Computed values

r²SCAN gives SrPt6P2 (space group Pa-3) a B_0 of 183 GPa.
r²SCAN predicts that Rb2K2IrO4 (space group C2/m) has a B_0 of 30 GPa.
r²SCAN+rVV10 predicts that Ca2BiI (space group C2/c) has a B_0 of 29 GPa.
r²SCAN+U predicts that Cu3Co3Te2O16 (space group P1) has a B_0 of 128 GPa.
r²SCAN predicts that Ca4SiP4 (space group P4_2/nmc) has a B_0 of 60 GPa.
r²SCAN predicts that Ba2SiSb4 (space group P-1) has a B_0 of 30 GPa.
r²SCAN+rVV10 gives C12H22CaO14 (space group C2) a B_0 of 26 GPa.
r²SCAN+U predicts that ordered NiTa0.25Nb0.75SbO6 (space group P2) has a B_0 of 203 GPa.
r²SCAN gives Zr3GeCN (space group P-3m1) a B_0 of 181 GPa.
PET-OMat-S (machine-learned potential) predicts that Nb2VAu9 (space group P-3m1) has a B_0 of 145 GPa.
vdW-DF3-opt2 gives cubic CdF2 a B_0 of 105 GPa. When it is measured, the bulk modulus is 106 GPa.
GGA-PBEsol gives BaZrIr (space group P4/nmm) a B_0 of 51 GPa.
r²SCAN+rVV10 predicts that Hg2Zn2TeSe3 (space group C2) has a B_0 of 56 GPa.
SG4 gives Hf2ZrRh (space group P4/mmm) a B_0 of 134 GPa.
GGA-PBEsol gives Ni2AuGa (space group Cmmm) a B_0 of 187 GPa.
r²SCAN+rVV10 gives santite (KB5O6(OH)4·2H2O) a B_0 of 28 GPa.
PET-OMAD-S (machine-learned potential) predicts that LaZnGe (space group P6_3/mmc) has a B_0 of 72 GPa.
MACE-MPA-0 (machine-learned potential) predicts that Ti6Co5Ni (space group Immm) has a B_0 of 159 GPa.
MACE-MPA-0 (machine-learned potential) gives VSnO4 (space group P-42_1m) (superlattice period 2 + 2) a B_0 of 201 GPa.
r²SCAN+rVV10 predicts that BaGeS3 (space group P2_1/c) has a B_0 of 32 GPa.
r²SCAN+rVV10 predicts that Sr5CaS6 (space group C2/m) has a B_0 of 56 GPa.
r²SCAN predicts that CrPt (space group Pmma) (in the VPt lattice) has a B_0 of 212 GPa.
r²SCAN+U predicts that CaMnF6 (space group R-3) has a B_0 of 16 GPa.
r²SCAN predicts that NaYP2O7 (space group P2_1) has a B_0 of 36 GPa.
r²SCAN+rVV10 gives EuSnP (space group P4/nmm) a B_0 of 54 GPa.
r²SCAN gives TaMoGa (space group I4mm) a B_0 of 203 GPa.
GGA-PBEsol gives VCr (space group Pm-3m) a B_0 of 240 GPa.
r²SCAN gives SrLaRh4 (space group F-43m) a B_0 of 132 GPa.
r²SCAN predicts that ordered Hf0.2Zr0.8Ru (space group P4/mmm) has a B_0 of 196 GPa.
r²SCAN+U gives Sr3Co2IrO9 (space group C2) a B_0 of 150 GPa.
r²SCAN+rVV10 gives C4H12N2S2Zn (space group C2/c) a B_0 of 12 GPa.
r²SCAN+rVV10 gives TeSeO4 (space group Cc) a B_0 of 38 GPa.